r2SCAN+rVV10 run on ZnGeP₂ (100) [I4̄2d]/ZnS (100) [F4̄3m], fit 2 finished: min. cross-interface atomic distance = 2.25 angstrom
r2SCAN+rVV10 run on tetragonal Hf₃Te₂ [#139] finished: square root of the per-axis mean-square displacement (MSD) of Hf at 298 K = 0.075 angstrom, square root of the per-axis mean-square displacement (MSD) of Te at 298 K = 0.079 angstrom
r2SCAN+rVV10 run on Zn2Sn2SbAs3 [C2] finished: K/μ = 1.83, longitudinal sound velocity v_L = 4.31 km s⁻¹, transverse wave speed c_T = 2.42 km s⁻¹, Debye velocity = 2.70 km s⁻¹, Debye temperature (Θ_D) = 269 K, κ_L,min = 0.57 W/mK
HSE06+D3 run on monoclinic C₂HgN₂S₂ [#14] finished: calculated density = 3.678 g/cm3, average nearest-neighbour interatomic distance = 1.478 angstrom, cell length a = 5.989 angstrom, cell length b = 4.189 angstrom, c = 11.40 angstrom, angle β between the conventional lattice vectors a and c = 90.82 deg; vs observed: C2HgN2S2 (C2/m): density = 3.71 g/cm³